{"compound": "Pu2TcH6", "space_group": "Fm-3m", "method": "r²SCAN", "total magnetic moment per atom [μ_B/atom]": 1.22}
{"compound": "BaHg2As2", "space_group": "I4_1/amd", "method": "r²SCAN", "total magnetic moment per atom [μ_B/atom]": 0.00}
{"compound": "Ac2Ge2Te", "space_group": "R-3m", "method": "r2SCAN+D4", "total magnetic moment per atom [μ_B/atom]": 0.00}
{"compound": "HfSnN2", "space_group": "R3m", "method": "HSE06", "total magnetic moment per atom [μ_B/atom]": 0.00}
{"compound": "GaCrNbO6", "space_group": "P42nm", "method": "r²SCAN", "total magnetic moment per atom [μ_B/atom]": 0.22}
{"compound": "CeEuP2", "space_group": "R-3m", "method": "r2SCAN+rVV10", "total magnetic moment per atom [μ_B/atom]": 1.75}
{"compound": "ScTe2", "space_group": "P-3m1", "method": "r2SCAN+rVV10", "total magnetic moment per atom [μ_B/atom]": 0.00}
{"compound": "YHfFe10", "space_group": "Pmmm", "method": "r²SCAN", "total magnetic moment per atom [μ_B/atom]": 1.96}
{"compound": "Cr2GaC (chromium gallium carbide)", "space_group": "P6_3/mmc", "method": "BEEF-vdW", "remark": "in its own antiferromagnetic order", "total magnetic moment per atom [μ_B/atom]": 0.00}
{"compound": "TaIr4Sn", "space_group": "I4/mmm", "method": "r²SCAN", "total magnetic moment per atom [μ_B/atom]": 0.00}
{"compound": "Tb3Fe5O12 (TbIG)", "space_group": "Ia-3d", "method": "r2SCAN+D4", "remark": "4f moments left out", "total magnetic moment per atom [μ_B/atom]": 0.25, "experimental value": "saturation moment per atom = 0.91 μB (garnet, 0 K)"}
{"compound": "Ba2CaAsO6", "space_group": "Fm-3m", "method": "r²SCAN", "total magnetic moment per atom [μ_B/atom]": 0.10}
{"compound": "Zr2VC2N", "space_group": "I4/mmm", "system": "on the lattice of Zr2TaC2N", "method": "LDA", "total magnetic moment per atom [μ_B/atom]": 0.03}
{"compound": "Mn(SeO3)2 (manganese(IV) selenite)", "space_group": "P2_1/c", "method": "r2SCAN+U", "total magnetic moment per atom [μ_B/atom]": 0.33}
{"compound": "CsRbHfO3", "space_group": "P2_1/m", "method": "r²SCAN", "total magnetic moment per atom [μ_B/atom]": 0.00}
{"compound": "YZn11", "space_group": "Pm-3m", "method": "PBEsol", "total magnetic moment per atom [μ_B/atom]": 0.00}
{"compound": "CdZnGeO3", "space_group": "P2_1/c", "method": "r²SCAN", "total magnetic moment per atom [μ_B/atom]": 0.00}
{"compound": "InAlTe3", "space_group": "Cc", "method": "HSEsol", "total magnetic moment per atom [μ_B/atom]": 0.00}
{"compound": "MnV2Se4S2", "space_group": "R3m", "method": "r2SCAN+rVV10", "total magnetic moment per atom [μ_B/atom]": 0.33}
{"compound": "TiMnGa2", "space_group": "P4/mmm", "method": "r²SCAN", "total magnetic moment per atom [μ_B/atom]": 0.76}
{"compound": "MoNi4Pd2", "space_group": "P1", "method": "r²SCAN", "total magnetic moment per atom [μ_B/atom]": 0.14}
{"compound": "Ti2VCo3", "space_group": "P4/mmm", "method": "r²SCAN", "total magnetic moment per atom [μ_B/atom]": 0.65}
{"compound": "Li2HgIn2S5", "space_group": "Cm", "method": "r²SCAN", "total magnetic moment per atom [μ_B/atom]": 0.00}
{"compound": "Mo3Co3N", "space_group": "Fd-3m", "method": "r²SCAN", "total magnetic moment per atom [μ_B/atom]": 0.86}
{"compound": "C4H10Co2Cs2O12P4", "space_group": "P2_1/c", "method": "r2SCAN+rVV10", "total magnetic moment per atom [μ_B/atom]": 0.00}
{"compound": "Cu3MgO4", "space_group": "Pmm2", "method": "r²SCAN", "total magnetic moment per atom [μ_B/atom]": 0.00}
{"compound": "LiIr2B", "space_group": "P4/mmm", "method": "r²SCAN", "total magnetic moment per atom [μ_B/atom]": 0.00}
{"compound": "baddeleyite-type tantalum oxide nitride", "method": "r²SCAN", "total magnetic moment per atom [μ_B/atom]": 0.00}
{"compound": "Mn2Au6In", "space_group": "C2/m", "method": "r²SCAN", "total magnetic moment per atom [μ_B/atom]": 0.96}
{"compound": "Na2InUTe4", "space_group": "P2/m", "method": "r2SCAN+rVV10", "total magnetic moment per atom [μ_B/atom]": 0.00}
{"compound": "VS2 (vanadium(IV) sulfide)", "space_group": "Fmm2", "method": "r2SCAN+rVV10", "total magnetic moment per atom [μ_B/atom]": 0.00}
{"compound": "Ca3MgSe4", "space_group": "P4/mmm", "method": "r2SCAN+rVV10", "total magnetic moment per atom [μ_B/atom]": 0.00}